Calculated properties

| Formula | Symmetry | Case | Theory | Remark | Result |
|---|---|---|---|---|---|
| hexagonal Hf3Pt2NiAl3 | P-62m, No. 189 | - | PBEsol | - | formation energy from the elements -0.90 eV/atom |
| monoclinic CuBSeS | Cc, No. 9 | conduction electrons | r2SCAN + spin-orbit coupling | - | S at carrier concentration 1e+18 cm⁻³ and T = 300 K -393 μV/K; S at carrier concentration 1e+19 cm⁻³ and T = 300 K -203 μV/K; S at carrier concentration 1e+20 cm⁻³ and T = 300 K -65 μV/K; S at carrier concentration 1e+21 cm⁻³ and T = 300 K -40 μV/K |
| tetragonal RbLiMgPo2 | I-4m2, No. 119 | - | HSE06 | - | computed minimum direct band gap 2.09 eV; computed band gap including spin-orbit coupling 1.38 eV; computed smallest direct gap including spin–orbit coupling (SOC) 1.38 eV |
| tetragonal SrNb4O6 | P4/mmm, No. 123 | - | r2SCAN | - | volume 12.8 Å3/atom |
| Rh3Se8 | R-3 | - | r2SCAN | - | CIELAB lightness L* 74; CIE a* -4; yellowness (b*) 1; CIELAB chroma 4 |
| Rb2NaTmCl6 | Fm-3m | - | r2SCAN+rVV10 | - | B/G ratio 1.79; speed of sound (longitudinal) 3.65 km s⁻¹; shear sound velocity 2.06 km s⁻¹; Debye velocity 2.30 km s⁻¹; Debye temperature 223 K; κL,min 0.46 W/m-K |
| orthorhombic InB3N2P2 | Pmm2, No. 25 | +3% biaxial strain in the (010) plane | r2SCAN+rVV10 | - | median of the energy distribution of optical transitions 2.277 eV; E_strain 42.38 meV per atom; mean in-plane stress σ∥ (positive = tensile) 15.18 GPa |
| zinc-blende CdTe | F-43m | Ga on Cd's site next to P on Te's site | r2SCAN | - | binding energy Eb for Ga_Cd[+] + P_Te[−] → (Ga_Cd–P_Te)[0] (energy released on pairing) 0.59 eV |
| cubic Mg4P6N12Te | I-43m, No. 217 | - | r2SCAN | - | avg. on-site spring constant k of Mg 152 N/m; avg. on-site spring constant k of P 783 N/m; avg. on-site spring constant k of N 458 N/m; avg. on-site spring constant k of Te 114 N/m |
| orthorhombic MgHfAg4 | Cmmm, No. 65 | at 3 GPa | SevenNet-l3i5 (machine-learned potential) | - | lowest zone-center optical phonon frequency (negative if imaginary) -28.61 cm-1 |
| Rb8Ba6Lu6SnTe7O42 | R-3 | - | r2SCAN | - | crystal density 7.09 g/cm³; energy of cohesion 4.98 eV/atom |
| monoclinic SrCr(PO4)2 | C2/m, No. 12 | - | r2SCAN+U | - | elastic stiffness constant C46 -8.8 GPa |
| monoclinic Y2MnSi2 | C2/m, No. 12 | - | r2SCAN | - | dNN(Si–Si) 2.44 Å; shortest Mn–Si distance 2.48 Å; shortest Y–Si distance 2.94 Å |
| monoclinic Cu2ZnGeTeS3 | Cm, No. 8 | - | AMSET without the carriers' screening of phonons (r2SCAN's bands fitted to HSE06's, with spin-orbit coupling) | - | μp at 600 K from AMSET 27 cm2/V·s; AMSET-calculated p-type power factor maximized over carrier concentration at 600 K 22.5 μW/(cm K²); p-type Seebeck coefficient S (10¹⁹ cm⁻³, 600 K, AMSET) 450 μV/K; maximum p-type thermoelectric figure of merit at 600 K (assumed κL) 0.83; μh (AMSET, 600 K, second-best axis) 16 cm2/V·s; 1/τ_POP (holes, pure crystal, 600 K) 80.6 per ps |
| triclinic C18H14O2Se2 | P-1, No. 2 | at 1 GPa | HSEsol | - | computed Eg 1.00 eV |
| CuSn2Sb3 | Cc | (010) surface | r2SCAN+rVV10 | - | surface formation energy 0.68 J/m2 |
| perovskite LaPdO3(001) slab | - | terminated by 2 O over O | r2SCAN | - | mean in-plane tensile surface stress 0.9 N/m |
| triclinic Sr4Zr3TiO12 | P-1, No. 2 | - | r2SCAN | - | elastic stiffness constant C44 95.5 GPa; elastic stiffness constant C55 93.5 GPa; elastic stiffness constant C66 88.6 GPa; elastic stiffness constant C14 0.1 GPa; elastic stiffness constant C15 1.3 GPa; elastic stiffness constant C16 0.7 GPa |
| 2D heterostructure PtSe2/MoxW1−xSe2 (x = 0.75) | - | - | r2SCAN+rVV10 with HSE06 band edges | - | CBO (PtSe2 − Mo0.75W0.25Se2) -0.326 eV |
| rhombohedral Sc3InS6 | R3, No. 146 | - | r2SCAN+rVV10 | - | crystal density 3.45 g/cm³; E_compound − E_competing phases 40 meV per atom; energy of cohesion 5.17 eV/atom |
| monoclinic Ta2PtTe6 | C2/m, No. 12 | - | r2SCAN+rVV10 | - | unscreened Drude plasma energy 2.36 eV; lowest bare plasma energy over all polarisations 1.22 eV; ħω of the lowest plasmon 18.33 eV; solar-weighted absorptance of an optically thick sample 58 %; visible light transmission (VLT) through a 10 nm film 42 %; width of the hyperbolic frequency range 0.00 eV |
| rhombohedral Ga7Te10 | R32, No. 155 | - | r2SCAN+rVV10 and r2SCAN | signs depend on the cell's orientation | piezoelectric coefficient e11 -0.02 C/m²; piezoelectric coefficient e14 0.04 C/m² |
| hexagonal niobium monoselenide | P-6m2, No. 187 | - | MS-PBEl | - | average DOS within approximately ±0.4 eV of the Fermi level 0.663 states/eV per atom |
| rhombohedral CdHg3Se3Te | R3m, No. 160 | neutral Cd-site vacancy (V_Cd), 32-atom cell, from the pure elements | SevenNet-l3i5 (machine-learned potential) | - | energy of formation 1.76 eV |
| tetragonal Zn2SnGeP4 | I-4, No. 82 | at 300 K | r2SCAN | - | frequency at 50% cumulative lattice thermal conductivity 52 cm-1; frequency at 90% cumulative lattice thermal conductivity 88 cm-1 |
| orthorhombic AuAsS | Pca21, No. 29 | - | HSE06 | - | computed minimum direct band gap 1.09 eV |
| tetragonal WRu3Ga2 | P4/mmm, No. 123 | - | r2SCAN | - | average W Bader charge 0.83 e; average Ru Bader charge -0.64 e; average Ga Bader charge 0.54 e |
| orthorhombic CrRu2Ir5 | Fmm2, No. 42 | - | r2SCAN | - | Cr-site μ_spin magnitude (incl. SOC) 2.44 Bohr magnetons; Ru-site μ_spin magnitude (incl. SOC) 0.28 Bohr magnetons |
| Nb3Ga | P42/n | (110) surface | PBEsol | - | surface formation energy 2.02 J/m2 |
| hexagonal LaZn5 | P6/mmm, No. 191 | - | r2SCAN | - | Drude plasma frequency 4.31 eV; RMS Fermi velocity 6.00 ×10⁵ m/s; figure of merit ρ0λ 17.2 ×10⁻¹⁶ Ω m²; lowest plasma frequency ωp 3.96 eV; Drude plasma energy (maximum over directions) 4.93 eV; ρλ along the most favorable axis 13.4 ×10⁻¹⁶ Ω m² |
| orthorhombic NiHf6N4 | Cmcm, No. 63 | - | r2SCAN | - | bulk elastic modulus 229 GPa |
| tetragonal HfNbCu2Si4 | P4mm, No. 99 | - | r2SCAN | - | formation energy from the elements -0.47 eV/atom |